Compound  Space group  System  Method  Result
C<sub>6</sub>H<sub>17</sub>Ag<sub>2</sub>N<sub>3</sub>O<sub>5</sub>S<sub>2</sub>  P2<sub>1</sub>, #4  -  r²SCAN+rVV10 shifted to the HSE06 gap  absorption threshold for vertical transitions at α = 1 μm⁻¹ 3.37 eV; calculated absorption onset relative to the band gap 0.00 eV; absorption threshold for vertical transitions at α = 10 μm⁻¹ 3.53 eV; α at 589 nm (direct transitions only) 0.00 per μm; ideal solar cell efficiency for a 0.5 μm thick absorber with direct absorption only 1.7 %
TaNiRuRh  Pmmm  -  r²SCAN  V<sub>zz</sub> at the Ta nucleus -2.44 ×10²¹ V/m²; (V<sub>xx</sub> − V<sub>yy</sub>)/V<sub>zz</sub> at the Ta site 0.56; Ta quadrupolar coupling constant C<sub>Q</sub> (absolute value) 187 MHz; highest-frequency Ta NQR line 38.7 MHz; V<sub>zz</sub> at the Ni nucleus 0.36 ×10²¹ V/m²; (V<sub>xx</sub> − V<sub>yy</sub>)/V<sub>zz</sub> at the Ni site 0.53
MoCr<sub>4</sub>Al  F-43m, #216  -  PET-OMat-S (machine-learned potential)  formation enthalpy 0.0 eV atom⁻¹
CsTlSe  P4/nmm, #129  -  MS-B86bl  calculated energy band gap 1.3 eV
RbCaSb  P4/nmm  (100) surface, 16.0 Å film  LAK  surface ionisation energy 3.6 eV
calcium oxide (100) [Fm-3m] with an Ag<sub>2</sub>SiS<sub>3</sub>(001) [P2<sub>1</sub>/c] overlayer  -  -  r²SCAN+rVV10  work of separation per unit area 0.586 J/m^2; shortest film–substrate distance 2.26 angstrom; dipole potential step across the interface 1.10 eV
SrZnAsH  P4/nmm, #129  -  r²SCAN  average atomic basin volume of strontium from Bader analysis 18.9 Å^3; average atomic basin volume of zinc from Bader analysis 14.4 Å^3; average atomic basin volume of arsenic from Bader analysis 30.1 Å^3; average atomic basin volume of hydrogen from Bader analysis 12.1 Å^3
face-centered cubic elemental rhodium  -  (110)-plane biaxial strain: +1%  HSE  near-Fermi-level density of states (DOS, window half-width ≈ 0.2 eV) 0.894 states/eV per atom; average Fermi velocity 7.950 10⁵ m/s; strain energy per atom 4.881 meV per atom; average in-plane normal stress (+ tensile, − compressive) 5.742 GPa
Sr2Pd4ZnSi3  P-4m2  Sb substituting for Si (4-fold site), 1 in 12  HISS  near-Fermi-level density of states (DOS, window half-width ≈ 0.4 eV) 0.347 states/eV per atom
Zr<sub>3</sub>AlN(001) [Cmcm] with a diniobium carbide (100) [Pnma] overlayer  -  -  r²SCAN+rVV10  work of separation per unit area 3.65 J/m^2; shortest film–substrate distance 2.05 angstrom; ΔΦ (Nb<sub>2</sub>C relative to Zr<sub>3</sub>AlN) -0.39 eV
MgTaIr2  P4/mmm  -  GGA-PBEsol  near-Fermi-level density of states (DOS, window half-width ≈ 0.2 eV) 0.561 states/eV per atom; average Fermi velocity 5.881 10⁵ m/s; Hill shear modulus 88.09 GPa; Hill-averaged Young's modulus 226.1 GPa; second-order elastic constant C<sub>11</sub> 297.3 GPa; second-order elastic constant C<sub>12</sub> 119.3 GPa
Ga2S3  Cm  at 300 K  r²SCAN+rVV10  frequency below which phonons contribute 50% of κ<sub>L</sub> in 100 nm grains 70 cm-1; frequency below which phonons contribute 90% of κ<sub>L</sub> in 100 nm grains 131 cm-1